Calculated properties

r²SCAN+rVV10 run on Sr₂(SO₄)₂·H₂O (space group P3₁21) finished: unit cell volume = 579.6 Å³, number of atoms in the cell = 45, volume per atom = 12.88 Å³
DFT (PBEsol) run on Co₆TiGe₆ (space group P6/mmm) finished: unit cell volume = 162.9 Å³, number of atoms in the cell = 13, volume per atom = 12.53 Å³
hybrid DFT (HSE06) run on NbV5 (space group Cmmm) finished: unit cell volume (Z = 2) = 167.3 Å³
SevenNet-0 (machine-learned potential) run on GeSi2O6 (space group C222) finished: unit cell volume (Z = 2) = 268.1 Å³
DFT (r2SCAN) run on CeAsSb (space group P4/nmm) finished: unit cell volume = 153.2 Å³, number of formula units Z = 2
DFT (PBEsol) run on Ga₂AlInAsSb₃ (space group Pm) finished: unit cell volume (8 atoms) = 228.9 Å³, volume per atom = 28.61 Å³
DFT (PBEsol) run on Ti₂SiN₄ (space group Cc) finished: unit cell volume (Z = 4) = 306.2 Å³, volume per atom = 10.94 Å³
DFT (PBEsol) run on Zr₂TiN₃ (space group P3̄m1) finished: unit cell volume = 65.94 Å³, number of atoms in the cell = 6